First-principles data

When tetragonal KIn4(PF6)4Br in I4, #79 (gap: G0W0) is calculated with derived from HSE06, and from the Bethe-Salpeter equation (on r²SCAN's bands, from G0W0's gap), with any spin-orbit correction, the photon energy of the first bright exciton, with its try's spin-orbit shift is 5.43 eV.